First-principles data

Formula  Space group  Theory  Mean Bader basin volume (Cs) [Å³]  Mean Bader basin volume (Sc) [Å³]  Mean Bader basin volume (F) [Å³]
CsSc2F7  Cmmm  r2SCAN  31.7  8.1  14.4